Calculations on Sc3Rh2Ge4 (space group C2/m) with DFT-r2SCAN yield a rigidity modulus of 55.5 GPa, a Young modulus of 144 GPa, a Poisson ratio (ν) of 0.30, a density of 6.65 g/cm^3, a bulk modulus (K) of 114 GPa and an elastic anisotropy (universal index) of 0.71.